DFT (r2SCAN) gives Ti$_{6}$Ni$_{7}$Al$_{16}$ intermetallic (space group Fm$\bar{3}$m, cubic) a highest phonon energy of 54 meV.

DFT (r2SCAN) gives BaAl4 (space group I4/mmm) a highest phonon energy of 43 meV.

DFT (r2SCAN) predicts that Ti$_{4}$N$_{3}$ (titanium nitride) (space group R$\bar{3}$m, rhombohedral) has a highest phonon energy of 76 meV.

PBEsol+SOC gives ordered W$_{0.5}$Mo$_{0.5}$ (space group Fd$\bar{3}$m, cubic) a highest phonon energy of 32 meV.